First-principles data

r2SCAN gives the (010) NiPt6Al2 surface (No. 69) a r2SCAN E_ads(H2O, molecular) of -0.35 eV.
r2SCAN predicts that the (001) Pd16B3 surface (No. 15) has a r2SCAN E_ads(H2O, molecular) of -0.55 eV.